DFT results

GaAg5As (#123)
functional: DFT (r2SCAN)
unit-cell volume (Z = 1): 129.1 Å³
volume per atom: 18.44 Å³

AsSeCl (#11)
functional: rev-vdW-DF2
unit-cell volume: 148.0 Å³
number of atoms in the cell: 6

WNi2O5 (#9)
functional: r2SCAN+U
unit-cell volume: 346.9 Å³
number of atoms in the cell: 32
volume per atom: 10.84 Å³

Zn3GeSSe2Te (#6)
functional: PET-OMAD-S (machine-learned potential)
unit-cell volume (8 atoms): 183.6 Å³

half-Heusler TiIrAs (F-43m)
functional: HSE12s
unit-cell volume (12 atoms): 200.6 Å³
volume per atom: 16.72 Å³

ScNH3Br3 (#2)
functional: r2SCAN+rVV10
unit-cell volume: 610.6 Å³
number of atoms in the cell: 32

Fe2Al3Si (P4mm)
functional: DFT (r2SCAN)
unit-cell volume (Z = 1): 73.14 Å³

ordered Rb0.5Cs0.25K0.25AgSe (#12)
functional: SCAN+rVV10
unit-cell volume (24 atoms): 700.6 Å³

Cu6GdLiO8 (#10)
functional: r2SCAN+U
unit-cell volume (Z = 1): 167.8 Å³

C36 Co2Nb (#194)
functional: MACE-MPA-0 (machine-learned potential)
unit-cell volume: 307.3 Å³
number of atoms in the cell: 24

AgCsSiF6 (#149)
functional: DFT (r2SCAN)
unit-cell volume: 171.5 Å³
number of atoms in the cell: 9

Ni5Co4Pd (P4/m)
functional: MACE-MPA-0 (machine-learned potential)
unit-cell volume: 115.9 Å³
number of atoms in the cell: 10
volume per atom: 11.59 Å³